Simulation summary

r²SCAN+rVV10 predicts that P63/mmc Nb2AlC(0001) on Fm-3m HfN(100) has a work of separation of 2.95 J m-2, a closest atomic contact across the interface of 2.71 Å and a ΔΦ (Nb2AlC relative to HfN) of 2.57 eV.